Calculated properties

Within r²SCAN, Pu2P3N7 in P2_12_12, #18 is found to have a Nv at 300 K of 7e+20 cm^-3, an energy offset ΔE to the next same-spin valence band of 0.00 eV and a magnitude of the VBM offset between spin channels of 2.17 eV.

RhMnLi3O6 in C2, #5 was studied in r2SCAN+U, where its Nv at 300 K equals 3.8e+20 cm^-3, its energy offset ΔE to the next same-spin valence band equals 0.82 eV and its magnitude of the VBM offset between spin channels equals 0.36 eV.

Within r2SCAN+rVV10, K2PaU2Se6 in C2/m is found to have a Nv at 300 K of 9.2e+20 cm^-3, an energy offset ΔE to the next same-spin valence band of 0.00 eV and a magnitude of the VBM offset between spin channels of 2.15 eV.

Within r2SCAN+U, VSe2O6 in P2_1/c, #14 is found to have a Nv at 300 K of 1.9e+20 cm^-3, an energy offset ΔE to the next same-spin valence band of 0.00 eV and a magnitude of the VBM offset between spin channels of 1.22 eV.

Within r2SCAN+U+rVV10, NiK6Br8 in Fm-3m, #225 is found to have a Nv at 300 K of 6.5e+20 cm^-3, an energy offset ΔE to the next same-spin valence band of 0.00 eV and a magnitude of the VBM offset between spin channels of 0.18 eV.

Within r2SCAN+rVV10, CsEuSiS4 in P212121 is found to have a Nv at 300 K of 1.3e+20 cm^-3, an energy offset ΔE to the next same-spin valence band of 0.00 eV and a magnitude of the VBM offset between spin channels of 0.20 eV.

NbCs2Br6 in Fm-3m, #225 was studied in r2SCAN+rVV10, where its Nv at 300 K equals 5.8e+20 cm^-3, its energy offset ΔE to the next same-spin valence band equals 1.64 eV and its magnitude of the VBM offset between spin channels equals 1.69 eV.

AuNiF6 in C2/c, #15 was studied in r2SCAN+U, where its Nv at 300 K equals 6.4e+20 cm^-3, its energy offset ΔE to the next same-spin valence band equals 0.00 eV and its magnitude of the VBM offset between spin channels equals 0.76 eV.

Within r2SCAN+rVV10, PuNp2Rb3S6 in C2/m, #12 is found to have a Nv at 300 K of 1.4e+20 cm^-3, an energy offset ΔE to the next same-spin valence band of 0.01 eV and a magnitude of the VBM offset between spin channels of 2.11 eV.

NaCo2F6 in C2/m was studied in r2SCAN+U, where its Nv at 300 K equals 2.1e+21 cm^-3, its energy offset ΔE to the next same-spin valence band equals 0.97 eV and its magnitude of the VBM offset between spin channels equals 1.30 eV.

Within r2SCAN+U, AmCrLiF6 in P2_1/c, #14 is found to have a Nv at 300 K of 2.1e+21 cm^-3 and an energy offset ΔE to the next same-spin valence band of 0.00 eV.

TlWP2O8 in P-1, #2 was studied in r2SCAN+U, where its Nv at 300 K equals 3.4e+20 cm^-3, its energy offset ΔE to the next same-spin valence band equals 0.93 eV and its magnitude of the VBM offset between spin channels equals 0.98 eV.

MnBaCsS4 in P2_1/m, #11 was studied in r2SCAN+rVV10, where its Nv at 300 K equals 5.5e+19 cm^-3, its energy offset ΔE to the next same-spin valence band equals 0.00 eV and its magnitude of the VBM offset between spin channels equals 0.22 eV.

Within r2SCAN+U, VMn2O6 in P4_2/mnm, #136 is found to have a Nv at 300 K of 8.2e+20 cm^-3, an energy offset ΔE to the next same-spin valence band of 0.00 eV and a magnitude of the VBM offset between spin channels of 0.58 eV.

Cu5V2O10 in P21/c was studied in r²SCAN, where its Nv at 300 K equals 1.3e+20 cm^-3, its energy offset ΔE to the next same-spin valence band equals 0.00 eV and its magnitude of the VBM offset between spin channels equals 0.20 eV.

Within r2SCAN+rVV10, PuCsGeS3 in P2_1/m, #11 is found to have a Nv at 300 K of 6.7e+20 cm^-3, an energy offset ΔE to the next same-spin valence band of 0.00 eV and a magnitude of the VBM offset between spin channels of 0.84 eV.

Ag2PbAlF8 in P-1 was studied in r²SCAN, where its Nv at 300 K equals 1.9e+20 cm^-3, its energy offset ΔE to the next same-spin valence band equals 0.56 eV and its magnitude of the VBM offset between spin channels equals 0.44 eV.

Within r2SCAN+U, RbTiP2O7 in P21/c is found to have a Nv at 300 K of 7.5e+20 cm^-3, an energy offset ΔE to the next same-spin valence band of 0.00 eV and a magnitude of the VBM offset between spin channels of 2.54 eV.

Ti3Fe9O16 in P-1, #2 was studied in r2SCAN+U, where its Nv at 300 K equals 6.3e+20 cm^-3, its energy offset ΔE to the next same-spin valence band equals 0.01 eV and its magnitude of the VBM offset between spin channels equals 0.06 eV.

MnMgY2O6 in P2_1/c, #14 was studied in r2SCAN+U, where its Nv at 300 K equals 4.4e+20 cm^-3, its energy offset ΔE to the next same-spin valence band equals 0.00 eV and its magnitude of the VBM offset between spin channels equals 0.02 eV.

Mn2Yb2O7 pyrochlore was studied in r2SCAN+U, where its Nv at 300 K equals 3.4e+20 cm^-3, its energy offset ΔE to the next same-spin valence band equals 0.00 eV and its magnitude of the VBM offset between spin channels equals 0.33 eV.

Within r²SCAN, CsGdS2O8 in P-3, #147 is found to have a Nv at 300 K of 2.4e+21 cm^-3, an energy offset ΔE to the next same-spin valence band of 0.00 eV and a magnitude of the VBM offset between spin channels of 0.00 eV.

MnCsICl6 in C2, #5 was studied in r2SCAN+U+rVV10, where its Nv at 300 K equals 4.5e+20 cm^-3, its energy offset ΔE to the next same-spin valence band equals 0.13 eV and its magnitude of the VBM offset between spin channels equals 0.05 eV.